We ran derived from diffusion Monte Carlo on cohesion (with LDA's fixed nodes) and from the RPA on formation and cohesion (on r2SCAN's orbitals) on orthorhombic MgSiAsP in I2₁2₁2₁, No. 24 and found that its cohesive energy missed by the RPA is 0.14 eV/atom.